DFT results

Within r2SCAN meta-GGA, trigonal In<sub>3</sub>NP<sub>2</sub> (space group P3m1) is found to have a lattice parameter a of 3.964 Å, a cell length c of 19.52 Å, a mass per unit volume of 5.255 g/cm^3 and a ⟨d<sub>NN</sub>⟩ of 2.371 Å.